Simulation summary

crystal; space group; case; functional; result
BiInS₃; P2₁/m, #11; at 300 K; r²SCAN+rVV10; "median phonon group velocity (heat-carrying modes, κ_max direction) 1.3 km s⁻¹; median phonon lifetime (heat-carrying modes, κ_max direction) 7.9 ps"
CaCoSi4O10; Ccce; at 300 K; r²SCAN+U; median heat-carrier speed 2.0 km s⁻¹
Ba₃FeSbO₇; I4mm, #107; at 300 K; r²SCAN+U; "median group speed of heat-carrying modes in the direction of poorest heat conduction 2.2 km s⁻¹; median heat-carrier lifetime in the least thermally conductive direction 38 ps"
La₂NI₃; C2/m, #12; at 300 K; r²SCAN+rVV10; "median group speed of heat-carrying modes in the direction of poorest heat conduction 0.95 km s⁻¹; median heat-carrier lifetime in the least thermally conductive direction 22 ps"
CrV₂S₆; P2/c, #13; at 600 K; r²SCAN+rVV10; "median group speed of heat-carrying modes in the direction of poorest heat conduction 2.0 km s⁻¹; median heat-carrier lifetime in the least thermally conductive direction 17 ps"
KSb(PO₄)₂; R3̄, #148; at 300 K; DFT (r2SCAN); "median phonon group velocity (heat-carrying modes, κ_max direction) 2.1 km s⁻¹; median phonon lifetime (heat-carrying modes, κ_max direction) 3.4 ps"
BiSe2; C2/m; at 300 K; r²SCAN+rVV10; "median phonon group velocity (heat-carrying modes, κ_max direction) 1.2 km s⁻¹; median phonon lifetime (heat-carrying modes, κ_max direction) 10 ps"
SrB₂S₄; Cccm, #66; at 300 K; DFT (r2SCAN); "median phonon group velocity (heat-carrying modes, κ_max direction) 4.4 km s⁻¹; median phonon lifetime (heat-carrying modes, κ_max direction) 4.8 ps"
Bi₅CuS₈; C2, #5; at 300 K; DFT (r2SCAN); "median group speed of heat-carrying modes in the direction of poorest heat conduction 0.92 km s⁻¹; median heat-carrier lifetime in the least thermally conductive direction 21 ps"
Hg₂GeO₄; Fddd, #70; at 600 K; r²SCAN+rVV10; "median group speed of heat-carrying modes in the direction of poorest heat conduction 1.0 km s⁻¹; median heat-carrier lifetime in the least thermally conductive direction 6.4 ps"
gamma-germanium(II) selenide; -; at 600 K; r²SCAN+rVV10; "median phonon group velocity (heat-carrying modes, κ_max direction) 1.7 km s⁻¹; median phonon lifetime (heat-carrying modes, κ_max direction) 5.8 ps"
GaVO₃; Cmcm, #63; at 300 K; r²SCAN+U; "median phonon group velocity (heat-carrying modes, κ_max direction) 3.6 km s⁻¹; median phonon lifetime (heat-carrying modes, κ_max direction) 7.8 ps"
Bi2In4S9; P21/m; at 300 K; r²SCAN+rVV10; "median group speed of heat-carrying modes in the direction of poorest heat conduction 1.2 km s⁻¹; median heat-carrier lifetime in the least thermally conductive direction 12 ps"
Ta₂O₅ (ditantalum pentoxide); C2/m, #12; at 300 K; DFT (r2SCAN); "median group speed of heat-carrying modes in the direction of poorest heat conduction 2.9 km s⁻¹; median heat-carrier lifetime in the least thermally conductive direction 5.4 ps"
BaMg₂(AsO₄)₂; R3̄, #148; at 600 K; DFT (r2SCAN); "median phonon group velocity (heat-carrying modes, κ_max direction) 2.0 km s⁻¹; median phonon lifetime (heat-carrying modes, κ_max direction) 1.3 ps"
As₂TeSe₆; C2/m, #12; at 300 K; r²SCAN+rVV10; "median group speed of heat-carrying modes in the direction of poorest heat conduction 1.1 km s⁻¹; median heat-carrier lifetime in the least thermally conductive direction 29 ps"
KSbO₂; C2/c, #15; at 300 K; DFT (r2SCAN); "median phonon group velocity (heat-carrying modes, κ_max direction) 2.2 km s⁻¹; median phonon lifetime (heat-carrying modes, κ_max direction) 6.4 ps"
P₂S₃ (diphosphorus trisulfide); Pmn2₁, #31; at 600 K; r²SCAN+rVV10; "median phonon group velocity (heat-carrying modes, κ_max direction) 2.5 km s⁻¹; median phonon lifetime (heat-carrying modes, κ_max direction) 2.3 ps"
Cs₂CaH₄; I4/mmm, #139; at 300 K; DFT (r2SCAN); "median phonon group velocity (heat-carrying modes, κ_max direction) 1.6 km s⁻¹; median phonon lifetime (heat-carrying modes, κ_max direction) 20 ps"
Rb₂PdTe₂; Immm, #71; at 300 K; r²SCAN+rVV10; "median phonon group velocity (heat-carrying modes, κ_max direction) 2.0 km s⁻¹; median phonon lifetime (heat-carrying modes, κ_max direction) 9.7 ps"
Cs₂AgNbSe₄; Fddd, #70; at 300 K; r²SCAN+rVV10; "median phonon group velocity (heat-carrying modes, κ_max direction) 1.2 km s⁻¹; median phonon lifetime (heat-carrying modes, κ_max direction) 4.0 ps"
ZnSnAsP; R3m; at 300 K; DFT (r2SCAN); "median phonon group velocity (heat-carrying modes, κ_max direction) 1.9 km s⁻¹; median phonon lifetime (heat-carrying modes, κ_max direction) 120 ps"
BaGa₂Te₂S₂; Cccm, #66; at 300 K; r²SCAN+rVV10; "median group speed of heat-carrying modes in the direction of poorest heat conduction 1.2 km s⁻¹; median heat-carrier lifetime in the least thermally conductive direction 11 ps"